{"formula": "NbVS₄", "sg": "C2/m, No. 12", "xc": "rVV10", "remark": "another spin order may be lower", "magnetic moment [μB per formula unit]": 1.64}
{"formula": "WV₃O₈", "sg": "C2/m, No. 12", "xc": "AM05+U", "remark": "another spin order may be lower", "magnetic moment [μB per formula unit]": 5.00}
{"formula": "Cd₂Ge₂As₃P", "sg": "C2, No. 5", "xc": "r2SCAN+rVV10", "magnetic moment [μB per formula unit]": 0.00}
{"formula": "Ti3Ta2V4WO20", "sg": "Cm", "xc": "r2SCAN+U", "magnetic moment [μB per formula unit]": 0.00}
{"formula": "In₂Te₃Se₂", "sg": "C2/m, No. 12", "xc": "r2SCAN+rVV10", "magnetic moment [μB per formula unit]": 0.00}
{"formula": "Lu₃ZnP₃S", "sg": "R3m, No. 160", "xc": "r2SCAN+rVV10", "magnetic moment [μB per formula unit]": 0.00}
{"formula": "YCd₂SbO₆", "sg": "R3, No. 146", "xc": "DFT-r2SCAN", "magnetic moment [μB per formula unit]": 0.00}
{"formula": "CaSmSi2", "sg": "Pmmn", "xc": "DFT-r2SCAN", "remark": "4f moments left out", "magnetic moment [μB per formula unit]": 0.00}